Computed values

Q: What does DFT (r2SCAN) give for TaCoNiRh (Pmmm)?
A: The unit cell volume (4 atoms) is 51.40 Å³ and the volume per atom is 12.85 Å³.

Task: estimate the PET-MAD-S 1.6+D3(BJ) (machine-learned potential) result for CuHg$_{2}$BSeS$_{3}$ (P1).
Answer: unit cell volume 157.2 Å³, number of atoms in the cell 8 and volume per atom 19.65 Å³

Q: What does DFT (r2SCAN) give for Zn4Al6S13 (I-43m)?
A: The unit cell volume is 1056 Å³ and the number of atoms in the cell is 46.

Q: What does PBE+D3(BJ) give for Mo$_{2}$S$_{3}$Se (P3m1)?
A: The unit cell volume (6 atoms) is 107.1 Å³.

Task: estimate the r²SCAN+U result for Zn$_{2}$MnO$_{3}$ (Cc).
Answer: unit cell volume 295.9 Å³ and number of atoms in the cell 24

Task: estimate the DFT (r2SCAN) result for BaFeO$_{3}$ (C2/m).
Answer: unit cell volume (Z = 8) 518.0 Å³

Task: estimate the r²SCAN+D4 result for BOF (boron fluoride oxide) (Pnma).
Answer: unit cell volume (12 atoms) 127.4 Å³

Task: estimate the SevenNet-l3i5 (machine-learned potential) result for Ni$_{4}$SiGe$_{3}$ (Pm).
Answer: unit cell volume (8 atoms) 105.7 Å³

Q: What does r²SCAN+rVV10 give for Na$_{2}$La$_{2}$SnSe$_{5}$ (C2/m)?
A: The unit cell volume is 1115 Å³ and the number of formula units Z is 4.

Task: estimate the PET-OMat-S (machine-learned potential) result for SnSi$_{2}$Ge$_{3}$ (Cc).
Answer: unit cell volume (24 atoms) 581.4 Å³

Q: What does PET-OMat-S (machine-learned potential) give for HgAs$_{2}$ (Pna2$_{1}$)?
A: The unit cell volume (Z = 4) is 349.5 Å³.

Q: What does DFT (r2SCAN) give for NaLi$_{6}$La$_{4}$V$_{8}$O$_{24}$ (Pmm2)?
A: The unit cell volume (43 atoms) is 461.0 Å³ and the volume per atom is 10.72 Å³.

Task: estimate the LAK result for Sr3AlO (Pm-3m).
Answer: unit cell volume (Z = 1) 140.2 Å³

Task: estimate the DFT (r2SCAN) result for AgCo$_{2}$Al$_{3}$ (P4/mmm).
Answer: unit cell volume 77.45 Å³ and number of formula units Z 1

Q: What does BLYP give for MgLaIr$_{2}$Ge$_{2}$ (P$\bar{3}$m1)?
A: The unit cell volume (6 atoms) is 120.9 Å³.

Q: What does DFT (r2SCAN) give for ScZnGaIn (Pmmm)?
A: The unit cell volume is 73.59 Å³, the number of atoms in the cell is 4 and the volume per atom is 18.40 Å³.

Task: estimate the r²SCAN+U result for Ba$_{2}$ThPuO$_{6}$ (C2/m).
Answer: unit cell volume 352.2 Å³ and number of formula units Z 2

Task: estimate the mBEEF result for Ca$_{2}$Pt$_{3}$Cu (R$\bar{3}$m).
Answer: unit cell volume (hexagonal axes) 321.4 Å³ and number of atoms in the cell 18

Q: What does DFT (r2SCAN) give for AuAs$_{2}$ (C2/c)?
A: The unit cell volume (Z = 4) is 262.2 Å³ and the volume per atom is 21.85 Å³.

Task: estimate the DFT (r2SCAN) result for Bi2Se3 (P31c).
Answer: unit cell volume (20 atoms) 616.5 Å³ and volume per atom 30.82 Å³

Task: estimate the optB88-vdW result for NiAg2Zn3 (P4/mmm).
Answer: unit cell volume 88.50 Å³, number of atoms in the cell 6 and volume per atom 14.75 Å³

Task: estimate the DFT (r2SCAN) result for NiAs-type palladium monoantimonide.
Answer: unit cell volume 82.53 Å³ and number of atoms in the cell 4

Q: What does DFT (PBEsol) give for LuWN$_{3}$ (R3c)?
A: The unit cell volume (hexagonal axes) is 355.1 Å³ and the number of atoms in the cell is 30.

Task: estimate the PET-OMat-S (machine-learned potential) result for SnPbGe$_{3}$SiN$_{8}$ (Pm).
Answer: unit cell volume 191.8 Å³, number of atoms in the cell 14 and volume per atom 13.70 Å³